When Bi2Te3SeCl8 in P1, no. 1 is calculated with PET-OMat-S (machine-learned potential) (remark: doubtful: it includes the strain energy of another functional's geometry), the excess enthalpy over a mechanical mixture of P-1 BiTe2Cl4 and P-1 BiSe2Cl4 is -4.989 meV/atom.